We ran r²SCAN on Mg2In3AlO8 [C2/m] and found that its unit cell volume is 326.8 Å³, its number of atoms in the cell is 28 and its volume per atom is 11.67 Å³.

When O6Ru2W [#136] is calculated with r2SCAN+U, the unit-cell volume is 193.5 Å³ and the number of formula units Z is 2.

When K6OS2 [#164] is calculated with r²SCAN, the conventional cell volume (Z = 1) is 239.5 Å³.

When HfSn2 [#63] is calculated with r²SCAN, the volume of the unit cell is 271.8 Å³ and the number of formula units Z is 4.

We ran PET-OMAD-S (machine-learned potential) on AgCuSrZn [#160] and found that its unit cell volume (hexagonal axes) is 262.1 Å³ and its number of formula units Z is 3.

When LiInB2C2 [P-3m1] is calculated with GGA-PBEsol, the conventional cell volume (6 atoms) is 59.36 Å³.

When CoNi2Pd [#123] is calculated with HSE (remark: doubtful: it relaxed to a cell whose proportions differ from the given one's by over 8%), the volume of the unit cell (Z = 1) is 51.32 Å³.

We ran EAM (force field) on AgTi3 [#221] and found that its conventional cell volume (Z = 1) is 71.96 Å³.

We ran LAK on MgNi4Sc [#216] and found that its unit cell volume (24 atoms) is 327.1 Å³.

We ran DFT-LDA on AlCuPt2 [#65] and found that its unit cell volume is 106.8 Å³ and its number of formula units Z is 2.

When InIr2O7Y [#74] is calculated with HSE, the volume of the unit cell (Z = 4) is 505.1 Å³ and the volume per atom is 11.48 Å³.

When BiCo3CuIn [#156] is calculated with AM05, the cell volume V is 83.30 Å³, the number of atoms in the cell is 6 and the volume per atom is 13.88 Å³.